Calculated properties

ordered KAlSe₁.₅Te₀.₅ (C2, #5) was studied in r2SCAN, where its hole effective mass mh* harmonically averaged over directions equals 0.773 mₑ.
Rb₂TbYO₄ (rubidium terbium yttrium oxide) (P3̄m1, #164) was studied in r2SCAN, where its minimum Tb–O interatomic distance equals 2.32 Å, its minimum Y–O interatomic distance equals 2.32 Å and its minimum Rb–O interatomic distance equals 2.91 Å.
Within r2SCAN, intermetallic YHfPt₆ (P4/mmm, #123) is found to have an E_f of -1.1 eV/atom.
Within r2SCAN, Zr₅TaSb₂ (zirconium tantalum antimonide) (I4/mcm, #140) is found to have a worst-axis resistivity scaling figure of merit ρ0 × λ of 43.0 ×10⁻¹⁶ Ω m².
Within r2SCAN+rVV10, MgMn₂Rh₂P₄ (magnesium manganese rhodium phosphide) (P2₁/c, #14) is found to have a net magnetic moment μ of 0.0 μB/atom.
Within r2SCAN, Y₂CSe (R3̄m, #166) (for T = 600 K) is found to have a Λ_median of heat-carrying phonons of 10 nm, a v_median of heat-carrying phonons of 2.9 km/s and a median relaxation time of heat-carrying phonons of 3.9 ps.
intermetallic Sc₃RuPt₂Ga₃ (P6̄2m, #189) was studied in r2SCAN, where its Sc 3d orbital occupancy per atom equals 1.8, its normalized first moment of the occupied Sc 3d projected density of states about EF equals -2.47 eV, its Ru 4d orbital occupancy per atom equals 7.5, its normalized first moment of the occupied Ru 4d projected density of states about EF equals -2.17 eV, its Pt 5d orbital occupancy per atom equals 9.0 and its normalized first moment of the occupied Pt 5d projected density of states about EF equals -3.79 eV.
Within r2SCAN, L12 Pt₃Ag (Pm3̄m, #221) (-0.8% [001] uniaxial strain) is found to have a lowest Γ-point phonon frequency excluding acoustic modes (imaginary reported as negative) of 118.2 cm^-1.
Within r2SCAN, CaScNi2Ga (Imm2) is found to have an unscreened Drude plasma frequency ħω_p of 4.09 eV, a smallest principal Drude plasma energy ħω_p of 2.64 eV, a position of the lowest plasmon resonance of 13.10 eV, a plasmonic quality factor −ε1/ε2 at 633 nm of 0.21, a solar-weighted absorptance of an optically thick sample of 41 % and a VLT (10 nm film) of 28 %.
γ0-lithium zinc silicate was studied in r2SCAN, where its C11 equals 150 GPa, its C12 equals 58.9 GPa, its C13 equals 62.1 GPa, its C22 equals 179 GPa, its C23 equals 87.6 GPa and its C33 equals 150 GPa.
Within r2SCAN, GaSnF₄ (gallium tin fluoride) (C2/m, #12) is found to have an electric field gradient Vzz at Ga of -11.1 ×10²¹ V/m², a η of the EFG at Ga of 0.06, a modulus of the gallium nuclear quadrupole coupling e²Qq/h of 45.8 MHz, a highest-frequency Ga NQR line of 22.9 MHz, an electric field gradient Vzz at Sn of -14.5 ×10²¹ V/m² and a η of the EFG at Sn of 0.41.
Hf₂TaVC₄ (hafnium tantalum vanadium carbide) (Cmmm, #65) was studied in PBEsol, where its theoretical electronic band gap equals 0.0 eV.
AgIrBr6 (C2/m) was studied in r2SCAN+rVV10, where its electric field gradient Vzz at Ag equals -2.01 ×10²¹ V/m².
Hf6RhSe2 (P-62m) was studied in r2SCAN, where its worst-axis resistivity scaling figure of merit ρ0 × λ equals 72.5 ×10⁻¹⁶ Ω m².
The (010) surface of Ca2ScWO6 (P21/c) (ending in O over O and Ca) was studied in r2SCAN+U, where its O surface-atom displacement along the outward normal, referenced to the slab center equals -0.26 Å.
Within HSE06 with spin–orbit coupling, holes in Ag2Ga2SeS3 (C2) is found to have a Seebeck coefficient (1e+18 cm⁻³ doping, 600 K) of 666 μV K⁻¹, a Seebeck coefficient (1e+19 cm⁻³ doping, 600 K) of 469 μV K⁻¹, a Seebeck coefficient (1e+20 cm⁻³ doping, 600 K) of 284 μV K⁻¹ and a Seebeck coefficient (1e+21 cm⁻³ doping, 600 K) of 137 μV K⁻¹.
Within r2SCAN, BaPtAuAs₂ (barium platinum gold arsenide) (P4/nmm, #129) is found to have a CIE L* of 71, a CIELAB red-green coordinate a* of -3, a CIELAB b* of -1 and a CIELAB chroma of 3.
Within PBEsol, with the gap widened to HSE06's, Li₂MgO₂ (lithium magnesium oxide) (P3̄m1, #164) is found to have an electronic dielectric constant with a scissor shift to the HSE06 band gap of 2.8 and a static dielectric constant ε0 with a scissor correction to the HSE06 gap of 8.8.
Within HISS, HfSi₂C₃(100) (Imm2, #44) (d_slab = 4.8 Å) is found to have a theoretical electronic band gap of 0.8 eV.
Within r2SCAN+rVV10 with HSE06 band edges, a Mo₀.₇₅W₀.₂₅Te₂/PtTeS van der Waals heterostructure (remark: unreliable, as it has next to no gap) is found to have a barrier height for electrons going from the bottom layer to the top layer of 1.086 eV.
Within r2SCAN+rVV10 with HSE06 band edges, Pt in an interstitial position (Ptᵢ) in molybdenite (molybdenum disulfide) (P6₃/mmc, #194) (optimal growth conditions for forming the defect) (remark: further charges may be stable) is found to have a defect formation energy of the +2 charge state for EF at the valence band edge of 2.13 eV, a defect formation energy of the +1 charge state for EF at the valence band edge of 1.99 eV and a defect formation energy of the 0 charge state for EF at the valence band edge of 1.82 eV.
Within r2SCAN+U+rVV10, Rb₄MnBr₇ (rubidium manganese bromide) (C2/m, #12) is found to have a net magnetic moment μ of 0.0 μB/atom.
Within r2SCAN, Am₂O₂Br (C2/m, #12) is found to have a Bader partial charge averaged over Am sites of 1.75 e, a Bader partial charge averaged over O sites of -1.35 e and a Bader partial charge averaged over Br sites of -0.81 e.
Within r2SCAN+D4, AlTe (R3m) is found to have a K0 of 23 GPa.